According to DFT (r2SCAN), LaPdAu2 (Cmcm) has a main component V<sub>zz</sub> of the EFG tensor at La of 5.23 ×10²¹ V/m², a modulus of the lanthanum nuclear quadrupole coupling e²Qq/h of 26.1 MHz, a highest-frequency La NQR line of 5.56 MHz, a main component V<sub>zz</sub> of the EFG tensor at Pd of 11.2 ×10²¹ V/m² and a palladium electric field gradient (EFG) asymmetry parameter of 0.42.